Simulation summary

Within r2SCAN, AlGaMg4Pt2 (P-6m2, no. 187) (remark: metallic, and in good metals electrons carry most of the heat) is found to have a K/G of 1.77, a longitudinal sound velocity vL of 4.99 km s⁻¹, a transverse elastic wave velocity vt of 2.83 km s⁻¹, an average speed of sound of 3.14 km s⁻¹, a θD of 359 K and a lower limit of lattice thermal conductivity of 0.87 W/(m K).